Simulation summary

Sc5MgNi4 (space group #123) by r²SCAN -> B0 85 GPa
Ca4Cu4SbAs3 (space group I4mm), at 20 GPa by PBEsol (remark: without LO-TO splitting) -> highest optical phonon frequency at Γ 316 cm⁻¹
Pb7SnTe8 (space group #225) by PET-OMat-S (machine-learned potential) -> ΔEf -0.4 eV/atom
Y2ScN3 (space group #164) by r²SCAN -> electron effective mass in the ab plane 0.24 mₑ, electron effective mass along c 0.23 mₑ
Cs2AgMoCl6 (space group #166) by r2SCAN+U+rVV10 -> asymptotic Curie temperature -4.3 K
CsMo2O2(PO4)(P2O7) (space group P2/c) by r2SCAN+U -> average QTAIM charge of Cs 0.94 e, average QTAIM charge of Mo 2.72 e, average QTAIM charge of P 3.90 e, average QTAIM charge of O -1.39 e
BiScHfGeSe6 (space group #31) by r2SCAN+D4 -> B0 28 GPa
SrPd9Sb2 (space group #141), antimony-121 Mössbauer spectra by r²SCAN -> Sb isomer shift relative to InSb 1.79 mm/s, quadrupole coupling eQV_zz at the Sb site -4.24 mm/s, electric field gradient Vzz at Sb 9.68 ×10²¹ V/m², antimony electric field gradient (EFG) asymmetry parameter 0.49
Im-3m Li(100) on Pna21 CdP2(100) by r2SCAN+rVV10 -> minimum atom–atom distance between film and substrate 2.44 Å, interfacial dipole energy -0.550 eV
Cd3SeSTe (space group #20) by PBEsol -> mh* (harmonic average over directions) 0.153 mₑ, polycrystalline shear modulus in the Voigt-Reuss-Hill approximation 15.27 GPa, E_VRH 41.60 GPa, largest normal-mode wavenumber at the simulation cell's Brillouin-zone center 263.9 cm⁻¹, mixing energy relative to Cd3Se2Te and Cd3S2Te in the I-4m2 structure 0.364 meV atom⁻¹, polycrystalline Poisson's ratio ν (Hill average) 0.363
TiFe4Si3 (space group #123) by r²SCAN -> root-mean-square displacement of Ti along one axis at 298 K 0.050 Å, root-mean-square displacement of Fe along one axis at 298 K 0.050 Å, root-mean-square displacement of Si along one axis at 298 K 0.057 Å
YAgGa5 (space group #123) by r²SCAN -> second-order elastic constant C11 124 GPa, second-order elastic constant C12 26.9 GPa, second-order elastic constant C13 60.5 GPa, second-order elastic constant C33 110 GPa, second-order elastic constant C44 25.0 GPa, second-order elastic constant C66 23.4 GPa